DFT results

A (110)-oriented surface of MgCu2-type SrPt<sub>2</sub> (top layer a half-occupied layer of Pt, then SrPt) was studied in DFT (r2SCAN), where its displacement of surface platinum atoms away from the middle of the slab equals -0.23 angstrom. Within DFT (r2SCAN), the (100) surface of Sr2WO5 [Pnma] (ending in 2 O over Sr (out of SrW), O, W (out of SrW) and O) is found to have a displacement of surface oxygen atoms away from the middle of the slab of -0.22 angstrom. The (100) surface of Gd4GeO8 [Pnma] (ending in 2 O over Gd and Ge) was studied in DFT (r2SCAN), where its displacement of surface oxygen atoms away from the middle of the slab equals 0.00 angstrom. Within DFT (r2SCAN), the (21-30) surface of Mg3ReH7 [P63/mmc] (ending in half a plane of H over 2 H (out of Mg2H3), Mg2H (out of Mg2H3), half a plane of H and Mg2Re2) is found to have a displacement of surface hydrogen atoms away from the middle of the slab of 0.03 angstrom. Within DFT (r2SCAN), a (10-10)-oriented surface of Zr<sub>6</sub>FeAl<sub>2</sub> [P-62m] (top layer Zr, then Al) is found to have a displacement of surface zirconium atoms away from the middle of the slab of -0.14 angstrom. A (001)-oriented surface of ludwigite-type Ni<sub>2</sub>FeO<sub>2</sub>(BO<sub>3</sub>) (top layer a half-occupied layer of Ni<sub>3</sub>O<sub>4</sub>, then NiFe<sub>2</sub>O<sub>6</sub>B<sub>2</sub>) was studied in r2SCAN+U, where its displacement of surface nickel atoms away from the middle of the slab equals -0.19 angstrom. Within DFT (r2SCAN), the (130) surface of LaCo4B4 [P42/n] (ending in B over CoB) is found to have a displacement of surface boron atoms away from the middle of the slab of -0.34 angstrom. Within DFT (r2SCAN), a (010)-oriented surface of La<sub>2</sub>SiO<sub>4</sub>Se [Pbcm] (top layer La, then 2 O) is found to have a displacement of surface lanthanum atoms away from the middle of the slab of -0.32 angstrom. Within DFT (r2SCAN), the (01-12) surface of K3HoV2O8 [P-3m1] (ending in O over KO) is found to have a displacement of surface oxygen atoms away from the middle of the slab of -0.04 angstrom. Within DFT (r2SCAN), a (110)-oriented surface of rock-salt GaTe (top layer a half-occupied layer of GaTe, then GaTe) is found to have a displacement of surface gallium atoms away from the middle of the slab of -0.26 angstrom and a displacement of surface tellurium atoms away from the middle of the slab of 0.17 angstrom. Within DFT (r2SCAN), a (100)-oriented surface of BaIrP [P2<sub>1</sub>3] (top layer Ir, then Ba) is found to have a displacement of surface iridium atoms away from the middle of the slab of -0.51 angstrom. Within DFT (r2SCAN), a (001)-oriented surface of RbCrO<sub>3</sub>Cl [P2<sub>1</sub>/c] (top layer O, then O) is found to have a displacement of surface oxygen atoms away from the middle of the slab of -0.14 angstrom. Within DFT (r2SCAN), a (101)-oriented surface of zircon-type YbVO<sub>4</sub> (top layer Yb, then 2 O) is found to have a displacement of surface ytterbium atoms away from the middle of the slab of -0.37 angstrom. Within DFT (r2SCAN), the (130) surface of Mo3NiB3 [Cmcm] (ending in 2 B over Mo2B) is found to have a displacement of surface boron atoms away from the middle of the slab of -0.06 angstrom. The (001) surface of monoclinic GaAlO3 [C2/m] (ending in O over Al) was studied in DFT (r2SCAN), where its displacement of surface oxygen atoms away from the middle of the slab equals -0.15 angstrom. Within DFT (r2SCAN), a (100)-oriented surface of HfSn [P2<sub>1</sub>3] (top layer HfSn, then HfSn) is found to have a displacement of surface tin atoms away from the middle of the slab of 0.01 angstrom and a displacement of surface hafnium atoms away from the middle of the slab of -0.35 angstrom. A (010)-oriented surface of Cu<sub>2</sub>CdSiS<sub>4</sub> [Pmn2<sub>1</sub>] (top layer 2 S, then 2 Cu) was studied in DFT (r2SCAN), where its displacement of surface sulfur atoms away from the middle of the slab equals 0.06 angstrom. Within DFT (r2SCAN), a (0001)-oriented surface of BaPtTeO<sub>6</sub> [P312] (top layer a half-occupied layer of Ba, then 3 O) is found to have a displacement of surface barium atoms away from the middle of the slab of -0.43 angstrom. A (110)-oriented surface of PbSnTe<sub>2</sub> [P4/mmm] (top layer PbSnTe<sub>2</sub>, then PbSnTe<sub>2</sub>) was studied in r2SCAN+rVV10, where its displacement of surface tin atoms away from the middle of the slab equals -0.25 angstrom and its displacement of surface lead atoms away from the middle of the slab equals -0.14 angstrom. A (100)-oriented surface of CdZn<sub>3</sub>S<sub>4</sub> [P-43m] (top layer a half-occupied layer of Zn, then 2 S) was studied in DFT (r2SCAN), where its displacement of surface zinc atoms away from the middle of the slab equals -1.07 angstrom. Within r2SCAN+rVV10, the (10-1) surface of Y6AsP2Te3 [C2/m] (ending in 3 Y over AsP2Te3) is found to have a displacement of surface yttrium atoms away from the middle of the slab of -0.24 angstrom. The (023) surface of MgNi2Bi4 [Cmcm] (ending in Bi over Bi, MgBi, Ni and NiBi) was studied in r2SCAN+rVV10, where its displacement of surface bismuth atoms away from the middle of the slab equals -0.23 angstrom. The (10-10) surface of Ba2Zn2Bi2O [P63/mmc] (ending in Ba (out of 4 Ba) over Zn2O (out of Zn2Bi2O), 2 Bi (out of Zn2Bi2O), 3 Ba (out of 4 Ba) and Zn2Bi2O) was studied in r2SCAN+rVV10, where its displacement of surface barium atoms away from the middle of the slab equals -0.04 angstrom. Within DFT (r2SCAN), a (010)-oriented surface of MgH<sub>2</sub>Se<sub>2</sub>O<sub>8</sub> [P2<sub>1</sub>/c] (top layer a half-occupied layer of O, then Se, O, a half-occupied layer of O, O, H, Mg, H, O, 2 O, O, Se, Se, O, 2 O and O) is found to have a displacement of surface oxygen atoms away from the middle of the slab of -0.09 angstrom.